Simulation summary

At the r2SCAN meta-GGA level, CrB5 (space group No. 187) shows a net magnetic moment μ of 0.0 μB/atom.
At the r2SCAN+rVV10 level, Ba3PtS2 (space group Immm) shows an electron density-of-states effective mass of 1.3 m0, an effective DOS Nc (T = 300 K) of 3.8e+19 per cm³, an energy difference between the first and second conduction bands of 0.44 eV, an effective mass (holes) of 0.73 m0, a hole DOS effective mass of 3.1 m0 and a 300 K effective density of valence-band states NV of 1.4e+20 per cm³.
At the a dielectric-dependent hybrid + SOC level, the interface of La0.5Bi0.5ScO3 with SrHfO3, coherently strained to (001)-oriented KTa0.25Sb0.75O3 (remark: this method failed a lab check: barrier for electrons) shows a CBM of SrHfO3 relative to La0.5Bi0.5ScO3 of 1.130 eV.
At the HSE06 hybrid DFT level, β-LaSc3(BO3)4 (space group R32) shows a calculated minimum direct band gap of 6.50 eV, a calculated band gap in the presence of spin-orbit coupling of 6.38 eV, a calculated density of 3.80 g/cm^3 and a formation energy with respect to competing phases of -11 meV/atom. Measurements on LaSc3(BO3)4 (monoclinic, C2/c) find a density of 3.8 g/cm³ (single crystal, undoped).